Simulation summary

We ran DFT-PBEsol on LaLuO3 in P6_3/mmc and found that its elastic Debye temperature θD is 372.9 K.

We ran DFT-HSE06 on Zr3B4 in Immm and found that its elastic Debye temperature θD is 785.6 K.

When Sc2HfGa in P4/mmm is calculated with HSEsol, the elastic Debye temperature θD is 346.7 K.

We ran DFT-PBEsol on In4N3P in Cm and found that its elastic Debye temperature θD is 323.2 K.

We ran DFT-PBEsol on Ni2Sn3 in P-3m1 and found that its elastic Debye temperature θD is 206.4 K.

We ran rev-vdW-DF2 on KCl2 in C2/m and found that its elastic Debye temperature θD is 193.5 K.

We ran r2SCAN+rVV10 on Sr2CdZnO2S2 in P3m1 and found that its elastic Debye temperature θD is 311.5 K.

We ran PET-OMat-S (machine-learned potential) on Al2BN2P in Imm2 and found that its elastic Debye temperature θD is 838.5 K.

We ran DFT-r2SCAN on KSbO2 in C2/c and found that its elastic Debye temperature θD is 261.3 K.

We ran DFT-PBEsol on SrAuZnGa in R3m and found that its elastic Debye temperature θD is 205.0 K.

We ran DFT-PBEsol on Sr4PbS5 in I4/m and found that its elastic Debye temperature θD is 299.1 K.

When PdAu2Sn4 in C2/m is calculated with DFT-PBEsol, the elastic Debye temperature θD is 193.0 K.

We ran DFT-r2SCAN on MoZrW2C4 in P2/m and found that its elastic Debye temperature θD is 615.2 K.

When TiIn7 in Fm-3m is calculated with DFT-PBEsol (remark: doubtful), the elastic Debye temperature θD is 111.3 K.

We ran DFT-PBEsol on TlGeSbBr6 in P312 and found that its elastic Debye temperature θD is 106.4 K.

When Cu2CdSiS2Se2 in Fmm2 is calculated with PBEsol+D3, the elastic Debye temperature θD is 269.3 K.

When BeSnPBi in Cc is calculated with DFT-PBEsol, the elastic Debye temperature θD is 266.0 K.

We ran DFT-PBEsol on CsRbGeBr2Cl2 in I4mm and found that its elastic Debye temperature θD is 149.0 K.

When InMnVBr6 in P312 is calculated with DFT-PBEsol, the elastic Debye temperature θD is 153.1 K.

We ran vdW-DF3-opt2 on SrCd2F6 in P-31m and found that its elastic Debye temperature θD is 258.6 K.

When Sr2CaSbBrCl2 in P4/mmm is calculated with PBEsol+D3, the elastic Debye temperature θD is 243.0 K.

We ran DFT-PBEsol on Zr2TiSi6 in C222 and found that its elastic Debye temperature θD is 618.5 K.

When BaIn2Se4 in I422 is calculated with BEEF-vdW, the elastic Debye temperature θD is 170.3 K.

When CsAuTe3 in C2/c is calculated with PET-OMat-S (machine-learned potential), the elastic Debye temperature θD is 99.52 K.

When NaBaAgHfS4 in I-4 is calculated with DFT-PBEsol, the elastic Debye temperature θD is 183.8 K.

When In6As2SeS3 in C2 is calculated with PET-MAD-S 1.6 (machine-learned potential), the elastic Debye temperature θD is 256.9 K.

When BiInO3 in Pnma is calculated with DFT-PBEsol, the elastic Debye temperature θD is 348.1 K.

We ran DFT-PBEsol on Zr2PdIn in P4/mmm and found that its elastic Debye temperature θD is 289.2 K.

When MgWSe4 in P2/c is calculated with PET-OMAD-S (machine-learned potential), the elastic Debye temperature θD is 199.4 K.

When Sr2ThLi2S5 in C2/m is calculated with SG4, the elastic Debye temperature θD is 303.8 K.

When Ba2CoPtN in P4/mmm (at the lattice parameters of Ca2CoPtN) is calculated with DFT-r2SCAN, the elastic Debye temperature θD is 259.6 K.

We ran DFT (LDA) on Ga4Sn2TeS in I-4 and found that its elastic Debye temperature θD is 253.6 K.